First-principles data

formula & symmetry & theory & remark & result \\
\hline
C11H20N2O & P21, #4 & r²SCAN+rVV10 & - & density of states effective mass for electrons 2.0 m_e; CB effective density of states at 300 K 6.9e+19 cm⁻³; ΔE to next CB 0.32 eV; effective mass (holes) 25 m_e; mdh* 17 m_e; VB effective density of states at 300 K 1.8e+21 cm⁻³ \\
Ca2NiSi3 & Fmmm & DFT-r2SCAN & - & 3d-projected electron count per Ni site in the occupied bands 9.0; barycentre of the filled part of the Ni 3d band referenced to the Fermi energy -1.76 eV; 3p-projected electron count per Si site in the occupied bands 3.4; barycentre of the filled part of the Si 3p band referenced to the Fermi energy -2.83 eV \\
MgPd3Sn & C2/c, #15 & DFT-r2SCAN & - & calculated energy band gap 0.00 eV \\
Rb2MgMnF6 & P4/mmm & LDA+U & not the ground state & net spin moment 0.50 μB per atom \\